Calculated properties

At the LDA level, O'3-NaNiO2 in C2/m (remark: in its own antiferromagnetic order) shows a magnetic moment per formula unit of 0.00 μB.

At the revPBE level, La₂MnAlO₆ in C2/m, #12 (remark: other calculations of this phase find no net moment) shows a net moment of 4.0 μB/formula unit.

According to PW91, Fe₃Al in Fm3̄m, #225 has a total magnetization of 5.86 μB per formula unit.

At the PBEsol level, Eu₂MgO₃ in Immm, #71 (remark: another spin order may be lower) shows a magnetic moment of 13.99 μB/formula unit.

At the vdW-DF-C09 level, Mn₃CuAu₂Sn₂ in Amm2, #38 (remark: another spin order may be lower) shows a total magnetic moment per formula unit of 9.47 μB.

According to r2SCAN+rVV10, Cs₄HfSiP₄ in C2, #5 has a total spin moment per formula unit of 0.00 μB.

At the PBE level, filled skutterudite LaFe₄Sb₁₂ (remark: other calculations of this phase find no net moment) shows a total spin moment per formula unit of 0.95 μB.

At the AM05 level, gamma TiAl shows a magnetic moment of 0.00 μB per formula unit.

At the r2SCAN level, Pa3O in Immm shows a total spin moment of 0.00 μB per formula unit.

According to r2SCAN+rVV10, Sc₂CI in P6₃/mmc, #194 has a magnetic moment of 0.00 μB/formula unit.

At the r2SCAN+U level, ZnCoO₂ in I4̄2d, #122 shows a magnetic moment of 0.00 μB/formula unit.

At the r2SCAN level, HfNi₄Ga in F4̄3m, #216 shows a magnetic moment of 0.00 μB/formula unit.

According to PBEsol, Fe₂CoNi in Amm2, #38 (remark: another spin order may be lower) has a M_tot per f.u. of 7.62 Bohr magnetons.

According to LDA, MnNi₃ in P6̄m2, #187 (remark: another spin order may be lower) has a magnetic moment of 1.16 μB/formula unit.

At the r2SCAN level, CrPt₂Al₄ in R3̄m, #166 shows a net magnetic moment of 0.00 μB/formula unit.

At the r2SCAN level, Ba₄CoFe₃O₁₁ in I4mm, #107 shows a net magnetic moment of 0.00 μB per formula unit.